First-principles data

formula  symmetry  system  theory  binding energy of an extra carbon atom to the host lattice [eV]  excess volume of the cell with one added C atom over the pristine cell [Å^3]  total magnetic moment of the cell with one extra C atom relative to the pristine cell [μB]
Hf3Ge2  P4/mbm  C in an interstitial position  r²SCAN  1.04  3.3  0.00